Computed values

HSE06 + spin-orbit coupling gives holes in Mg2V2O7 in C2/c (remark: The holes are so heavy that they may hop rather than move in bands, which the calculation assumes) a S (300 K, doping 1e+18 cm⁻³) of 748 μV K⁻¹, a S (300 K, doping 1e+19 cm⁻³) of 550 μV K⁻¹, a S (300 K, doping 1e+20 cm⁻³) of 353 μV K⁻¹ and a S (300 K, doping 1e+21 cm⁻³) of 164 μV K⁻¹.
r2SCAN + spin-orbit coupling gives hole carriers in Ca$_{11}$Si$_{4}$O$_{18}$S in No. 139 a S (300 K, doping 1e+18 cm⁻³) of 672 μV K⁻¹, a S (300 K, doping 1e+19 cm⁻³) of 473 μV K⁻¹, a S (300 K, doping 1e+20 cm⁻³) of 273 μV K⁻¹ and a S (300 K, doping 1e+21 cm⁻³) of 64 μV K⁻¹.
HSE06 + spin-orbit coupling gives CB electrons in Ta$_{3}$SBr$_{7}$ in No. 8 a S (300 K, doping 1e+18 cm⁻³) of -664 μV K⁻¹, a S (300 K, doping 1e+19 cm⁻³) of -466 μV K⁻¹, a S (300 K, doping 1e+20 cm⁻³) of -275 μV K⁻¹ and a S (300 K, doping 1e+21 cm⁻³) of -110 μV K⁻¹.
r2SCAN + spin-orbit coupling gives electrons in Er(OH)2Cl in P21/m a S (300 K, doping 1e+18 cm⁻³) of -499 μV K⁻¹, a S (300 K, doping 1e+19 cm⁻³) of -303 μV K⁻¹, a S (300 K, doping 1e+20 cm⁻³) of -129 μV K⁻¹ and a S (300 K, doping 1e+21 cm⁻³) of -40 μV K⁻¹.
HSE06 + spin-orbit coupling predicts that CB electrons in ordered CdTe$_{0.5}$Se$_{0.5}$ in No. 115 has a S (300 K, doping 1e+18 cm⁻³) of -209 μV K⁻¹ and a S (300 K, doping 1e+19 cm⁻³) of -70 μV K⁻¹.
HSE gives hole carriers in NdCdGa in No. 189 a S (300 K, doping 1e+18 cm⁻³) of -13 μV K⁻¹, a S (300 K, doping 1e+19 cm⁻³) of -13 μV K⁻¹, a S (300 K, doping 1e+20 cm⁻³) of -15 μV K⁻¹ and a S (300 K, doping 1e+21 cm⁻³) of 22 μV K⁻¹.
HSE06 + spin-orbit coupling gives hole carriers in lead magnesium tungstate in No. 225 a S (300 K, doping 1e+18 cm⁻³) of 504 μV K⁻¹, a S (300 K, doping 1e+19 cm⁻³) of 308 μV K⁻¹, a S (300 K, doping 1e+20 cm⁻³) of 133 μV K⁻¹ and a S (300 K, doping 1e+21 cm⁻³) of 30 μV K⁻¹.
r2SCAN + spin-orbit coupling predicts that electrons in K2PtTe2 in Immm (remark: The undoped crystal's own electrons and holes change the coefficient by 10 μV/K or more up to 10¹⁸ per cm³ at 900 K, and the second set's often at heavier doping and lower temperature too. Those values hang on the gap, and on giving electrons and holes the same relaxation time. r2SCAN usually makes a gap too narrow. HSE06 gives these bands a gap of 1.39 eV) has a S (300 K, doping 1e+18 cm⁻³) of -581 μV K⁻¹, a S (300 K, doping 1e+19 cm⁻³) of -383 μV K⁻¹, a S (300 K, doping 1e+20 cm⁻³) of -188 μV K⁻¹ and a S (300 K, doping 1e+21 cm⁻³) of -36 μV K⁻¹.
HSE06 + spin-orbit coupling predicts that CB electrons in LAMOX in No. 1 (remark: The electrons are so heavy that they may hop rather than move in bands, which the calculation assumes) has a S (300 K, doping 1e+18 cm⁻³) of -696 μV K⁻¹, a S (300 K, doping 1e+19 cm⁻³) of -498 μV K⁻¹, a S (300 K, doping 1e+20 cm⁻³) of -300 μV K⁻¹ and a S (300 K, doping 1e+21 cm⁻³) of -99 μV K⁻¹.
HSE06 + spin-orbit coupling gives CB electrons in AgIn$_{2}$SbTe$_{2}$ in No. 119 a S (300 K, doping 1e+18 cm⁻³) of -124 μV K⁻¹ and a S (300 K, doping 1e+19 cm⁻³) of -44 μV K⁻¹.
r2SCAN + spin-orbit coupling gives CB electrons in Ba$_{2}$NCl in No. 166 (remark: The undoped crystal's own electrons and holes change the coefficient by 10 μV/K or more up to 10¹⁸ per cm³ at 900 K, and the second set's often at heavier doping and lower temperature too. Those values hang on the gap, and on giving electrons and holes the same relaxation time. r2SCAN usually makes a gap too narrow. HSE06 gives these bands a gap of 1.88 eV) a S (300 K, doping 1e+18 cm⁻³) of -530 μV K⁻¹, a S (300 K, doping 1e+19 cm⁻³) of -334 μV K⁻¹, a S (300 K, doping 1e+20 cm⁻³) of -152 μV K⁻¹ and a S (300 K, doping 1e+21 cm⁻³) of -41 μV K⁻¹.
HSE06 + spin-orbit coupling predicts that CB electrons in wolframite-type indium vanadate in No. 13 has a S (300 K, doping 1e+18 cm⁻³) of -652 μV K⁻¹, a S (300 K, doping 1e+19 cm⁻³) of -453 μV K⁻¹, a S (300 K, doping 1e+20 cm⁻³) of -258 μV K⁻¹ and a S (300 K, doping 1e+21 cm⁻³) of -89 μV K⁻¹.
r2SCAN + spin-orbit coupling gives CB electrons in BaBiAlS$_{4}$ in No. 11 a S (300 K, doping 1e+18 cm⁻³) of -674 μV K⁻¹, a S (300 K, doping 1e+19 cm⁻³) of -476 μV K⁻¹, a S (300 K, doping 1e+20 cm⁻³) of -284 μV K⁻¹ and a S (300 K, doping 1e+21 cm⁻³) of -104 μV K⁻¹.
r2SCAN + spin-orbit coupling predicts that holes in ScAl2CON in R-3m (remark: The undoped crystal's own electrons and holes change the coefficient by 10 μV/K or more up to 10¹⁹ per cm³ at 600 K and up to 10²⁰ at 900 K, and the second set's often at heavier doping and lower temperature too. Those values hang on the gap, and on giving electrons and holes the same relaxation time. r2SCAN usually makes a gap too narrow. HSE06 gives these bands a gap of 1.08 eV) has a S (300 K, doping 1e+18 cm⁻³) of 519 μV K⁻¹, a S (300 K, doping 1e+19 cm⁻³) of 321 μV K⁻¹, a S (300 K, doping 1e+20 cm⁻³) of 127 μV K⁻¹ and a S (300 K, doping 1e+21 cm⁻³) of 15 μV K⁻¹.
HSE06 + spin-orbit coupling predicts that CB electrons in Sr$_{2}$AlO$_{3}$F in No. 129 has a S (300 K, doping 1e+18 cm⁻³) of -410 μV K⁻¹, a S (300 K, doping 1e+19 cm⁻³) of -219 μV K⁻¹, a S (300 K, doping 1e+20 cm⁻³) of -71 μV K⁻¹ and a S (300 K, doping 1e+21 cm⁻³) of -24 μV K⁻¹.
r2SCAN + spin-orbit coupling predicts that electrons in GaAsO4 in C2221 has a S (300 K, doping 1e+18 cm⁻³) of -394 μV K⁻¹, a S (300 K, doping 1e+19 cm⁻³) of -205 μV K⁻¹ and a S (300 K, doping 1e+20 cm⁻³) of -64 μV K⁻¹.
r2SCAN + spin-orbit coupling predicts that hole carriers in BaZr(AsO$_{4}$)$_{2}$ in No. 12 has a S (300 K, doping 1e+18 cm⁻³) of 727 μV K⁻¹, a S (300 K, doping 1e+19 cm⁻³) of 528 μV K⁻¹, a S (300 K, doping 1e+20 cm⁻³) of 331 μV K⁻¹ and a S (300 K, doping 1e+21 cm⁻³) of 139 μV K⁻¹.
HSE06 + spin-orbit coupling gives CB electrons in Ca$_{2}$TiO$_{4}$ in No. 70 a S (300 K, doping 1e+18 cm⁻³) of -428 μV K⁻¹, a S (300 K, doping 1e+19 cm⁻³) of -236 μV K⁻¹, a S (300 K, doping 1e+20 cm⁻³) of -82 μV K⁻¹ and a S (300 K, doping 1e+21 cm⁻³) of -21 μV K⁻¹.
r2SCAN + spin-orbit coupling gives hole carriers in Cs$_{2}$In$_{3}$ in No. 139 (remark: The undoped crystal's own electrons and holes change the coefficient by 10 μV/K or more up to 10²⁰ per cm³ at 300 K, up to 10²⁰ at 600 K and up to 10²⁰ at 900 K, and the second set's often at heavier doping and lower temperature too. Those values, of which some even have their sign reversed, hang on the overlap, and on giving electrons and holes the same relaxation time. r2SCAN can close a real gap. HSE06 gives these bands a gap of 0.16 eV) a S (300 K, doping 1e+18 cm⁻³) of -83 μV K⁻¹, a S (300 K, doping 1e+19 cm⁻³) of -60 μV K⁻¹, a S (300 K, doping 1e+20 cm⁻³) of 90 μV K⁻¹ and a S (300 K, doping 1e+21 cm⁻³) of 19 μV K⁻¹.
HSE06 + spin-orbit coupling gives holes in LaF3 in P-3c1 a S (300 K, doping 1e+18 cm⁻³) of 613 μV K⁻¹, a S (300 K, doping 1e+19 cm⁻³) of 416 μV K⁻¹, a S (300 K, doping 1e+20 cm⁻³) of 227 μV K⁻¹ and a S (300 K, doping 1e+21 cm⁻³) of 94 μV K⁻¹.
r2SCAN + spin-orbit coupling gives electrons in LuCuS2 in P3m1 a S (300 K, doping 1e+18 cm⁻³) of -604 μV K⁻¹, a S (300 K, doping 1e+19 cm⁻³) of -407 μV K⁻¹, a S (300 K, doping 1e+20 cm⁻³) of -220 μV K⁻¹ and a S (300 K, doping 1e+21 cm⁻³) of -88 μV K⁻¹.
r2SCAN + spin-orbit coupling predicts that electrons in Sr3P4O13 in P-1 has a S (300 K, doping 1e+18 cm⁻³) of -402 μV K⁻¹, a S (300 K, doping 1e+19 cm⁻³) of -212 μV K⁻¹ and a S (300 K, doping 1e+20 cm⁻³) of -68 μV K⁻¹.
r2SCAN + spin-orbit coupling gives CB electrons in YScO$_{2}$Te in No. 11 a S (300 K, doping 1e+18 cm⁻³) of -519 μV K⁻¹, a S (300 K, doping 1e+19 cm⁻³) of -322 μV K⁻¹, a S (300 K, doping 1e+20 cm⁻³) of -143 μV K⁻¹ and a S (300 K, doping 1e+21 cm⁻³) of -49 μV K⁻¹.
HSE06 + spin-orbit coupling gives holes in PbPdF4 in I4/mcm a S (300 K, doping 1e+18 cm⁻³) of 521 μV K⁻¹, a S (300 K, doping 1e+19 cm⁻³) of 326 μV K⁻¹ and a S (300 K, doping 1e+20 cm⁻³) of 147 μV K⁻¹.
HSE06 + spin-orbit coupling predicts that CB electrons in Zn$_{2}$Sn$_{2}$As$_{3}$N in No. 5 has a S (300 K, doping 1e+18 cm⁻³) of -142 μV K⁻¹ and a S (300 K, doping 1e+19 cm⁻³) of -46 μV K⁻¹.
r2SCAN + spin-orbit coupling predicts that hole carriers in ZnZr(SO$_{4}$)$_{3}$ in No. 161 (remark: The holes are so heavy that they may hop rather than move in bands, which the calculation assumes) has a S (300 K, doping 1e+18 cm⁻³) of 745 μV K⁻¹, a S (300 K, doping 1e+19 cm⁻³) of 547 μV K⁻¹, a S (300 K, doping 1e+20 cm⁻³) of 348 μV K⁻¹ and a S (300 K, doping 1e+21 cm⁻³) of 148 μV K⁻¹.
r2SCAN + spin-orbit coupling gives hole carriers in Pb$_{2}$O(OH)I in No. 12 a S (300 K, doping 1e+18 cm⁻³) of 640 μV K⁻¹, a S (300 K, doping 1e+19 cm⁻³) of 442 μV K⁻¹, a S (300 K, doping 1e+20 cm⁻³) of 245 μV K⁻¹ and a S (300 K, doping 1e+21 cm⁻³) of 71 μV K⁻¹.
r2SCAN + spin-orbit coupling gives hole carriers in Ca$_{3}$Si$_{9}$B$_{36}$C in No. 160 a S (300 K, doping 1e+18 cm⁻³) of 569 μV K⁻¹, a S (300 K, doping 1e+19 cm⁻³) of 372 μV K⁻¹, a S (300 K, doping 1e+20 cm⁻³) of 184 μV K⁻¹ and a S (300 K, doping 1e+21 cm⁻³) of 38 μV K⁻¹.
r2SCAN + spin-orbit coupling predicts that CB electrons in C$_{6}$H$_{8}$O$_{4}$Zn in No. 2 (remark: The electrons are so heavy that they may hop rather than move in bands, which the calculation assumes) has a S (300 K, doping 1e+18 cm⁻³) of -720 μV K⁻¹, a S (300 K, doping 1e+19 cm⁻³) of -522 μV K⁻¹, a S (300 K, doping 1e+20 cm⁻³) of -325 μV K⁻¹ and a S (300 K, doping 1e+21 cm⁻³) of -136 μV K⁻¹.
HSE06 + spin-orbit coupling predicts that CB electrons in Cs$_{2}$HgF$_{4}$ in No. 139 has a S (300 K, doping 1e+18 cm⁻³) of -424 μV K⁻¹, a S (300 K, doping 1e+19 cm⁻³) of -232 μV K⁻¹ and a S (300 K, doping 1e+20 cm⁻³) of -80 μV K⁻¹.
r2SCAN + spin-orbit coupling predicts that hole carriers in BaMg$_{2}$Si$_{2}$ in No. 139 (remark: The undoped crystal's own electrons and holes change the coefficient by 10 μV/K or more up to 10²¹ per cm³ at 300 K, up to 10²¹ at 600 K and up to 10²¹ at 900 K, and the second set's often at heavier doping and lower temperature too. Those values, of which some even have their sign reversed, hang on the overlap, and on giving electrons and holes the same relaxation time. r2SCAN can close a real gap. HSE06 gives these bands no gap) has a S (300 K, doping 1e+18 cm⁻³) of 2 μV K⁻¹, a S (300 K, doping 1e+19 cm⁻³) of 2 μV K⁻¹, a S (300 K, doping 1e+20 cm⁻³) of 4 μV K⁻¹ and a S (300 K, doping 1e+21 cm⁻³) of 11 μV K⁻¹.
r2SCAN + spin-orbit coupling predicts that CB electrons in parkerite-type Pd$_{3}$Bi$_{2}$Se$_{2}$ (remark: The undoped crystal's own electrons and holes change the coefficient by 10 μV/K or more up to 10²¹ per cm³ at 300 K, up to 10²¹ at 600 K and up to 10²¹ at 900 K, and the second set's often at heavier doping and lower temperature too. Those values hang on the overlap, and on giving electrons and holes the same relaxation time. r2SCAN can close a real gap. HSE06 gives these bands no gap) has a S (300 K, doping 1e+18 cm⁻³) of -6 μV K⁻¹, a S (300 K, doping 1e+19 cm⁻³) of -6 μV K⁻¹, a S (300 K, doping 1e+20 cm⁻³) of -6 μV K⁻¹ and a S (300 K, doping 1e+21 cm⁻³) of -1 μV K⁻¹.